crystal & space group & theory & result \\
\hline
spinel zinc manganese oxide & - & vdW-DF-cx & volume of the conventional unit cell 298.5 Å³; number of atoms in the cell 28; volume per atom 10.66 Å³ \\
CdZn2S3 & #156 & Stillinger-Weber (force field) & conventional cell volume 256.2 Å³; number of atoms in the cell 12; volume per atom 21.35 Å³ \\
Ta2Nb2Pt & #8 & r²SCAN & conventional cell volume (10 atoms) 172.5 Å³; volume per atom 17.25 Å³ \\
sodium metagallate (NaGaO2) & #166 & LDA & unit cell volume (hexagonal axes) 118.4 Å³; number of atoms in the cell 12 \\
α-calcium silicon nitride & - & LAK & unit cell volume 779.5 Å³; number of atoms in the cell 64; volume per atom 12.18 Å³ \\
BaHg & #221 & PBE+D3 & unit cell volume (Z = 1) 71.48 Å³ \\
ZnV2O4 & #88 & r2SCAN+U & unit cell volume 297.6 Å³; number of atoms in the cell 28 \\
Ti3Ni4 & #148 & r²SCAN & cell volume V (hexagonal axes) 539.7 Å³; number of formula units Z 6; volume per atom 12.85 Å³ \\
RbCsS & #129 & HSE06 & cell volume V 242.6 Å³; number of atoms in the cell 6 \\
K2UTe2Se & #12 & r2SCAN+rVV10 & conventional cell volume (Z = 4) 834.2 Å³ \\
YTaO4 & Cmmm & MACE-MPA-0 (machine-learned potential) & unit cell volume 163.1 Å³; number of atoms in the cell 12; volume per atom 13.59 Å³ \\
InGa2Al3As4Sb2 & #8 & r²SCAN & unit cell volume (24 atoms) 618.5 Å³ \\
YMgPt & #62 & r²SCAN & unit-cell volume (12 atoms) 254.5 Å³ \\
LiNiPt2 & #65 & r²SCAN & volume of the unit cell (8 atoms) 103.8 Å³; volume per atom 12.97 Å³ \\
VCuPd2 & #123 & LDA & cell volume (4 atoms) 51.97 Å³; volume per atom 12.99 Å³ \\
HoIrGe & #62 & r²SCAN & unit-cell volume 220.2 Å³; number of formula units Z 4; volume per atom 18.35 Å³ \\
Ir4Bi4Se3S & #146 & HSE06 & unit cell volume (hexagonal axes) 738.0 Å³; number of formula units Z 3; volume per atom 20.50 Å³ \\
C7H8N4S & #4 & HSE06+D3 & unit cell volume 407.0 Å³; number of atoms in the cell 40; volume per atom 10.18 Å³ \\
NaYS2 & R-3m & LDA & cell volume V (hexagonal axes, Z = 3) 255.8 Å³ \\
La3BiO6 & #148 & HSEsol & cell volume V (hexagonal axes, 60 atoms) 1055 Å³ \\
MgTaRuPt & #216 & PBEsol & cell volume 246.5 Å³; number of atoms in the cell 16; volume per atom 15.41 Å³ \\
HfSF2 & #123 & r2SCAN+SOC & cell volume V (4 atoms) 82.53 Å³ \\
η-Ta2N3 & - & r²SCAN & unit cell volume 198.9 Å³; number of formula units Z 4 \\
cubic perovskite CaHfO3 & Pm-3m & MACE-MPA-0 (machine-learned potential) & unit cell volume (Z = 1) 69.06 Å³; volume per atom 13.81 Å³ \\
Sr6Ca2N4Se & #160 & PET-MAD-S 1.6 (machine-learned potential) & unit cell volume (hexagonal axes) 1037 Å³; number of atoms in the cell 39 \\
potassium cyanide (KCN) & #160 & BLYP & conventional cell volume (hexagonal axes, Z = 3) 189.5 Å³; volume per atom 21.06 Å³ \\
TaMoZn4 & #216 & revTPSS & volume of the conventional unit cell (Z = 4) 325.8 Å³ \\
K2PdTe & #63 & r2SCAN+rVV10 & volume of the conventional unit cell 486.6 Å³; number of atoms in the cell 16 \\
V8Au & #139 & PET-OMAD-S (machine-learned potential) & volume of the conventional unit cell 240.7 Å³; number of atoms in the cell 18 \\
ZrPdAgSn & F-43m & r²SCAN & unit cell volume 298.6 Å³; number of atoms in the cell 16 \\
NbAuMg & #194 & PBEsol & unit cell volume (Z = 2) 103.1 Å³ \\
W3GeSi5 & #42 & PBEsol & unit cell volume 492.0 Å³; number of formula units Z 4; volume per atom 13.67 Å³ \\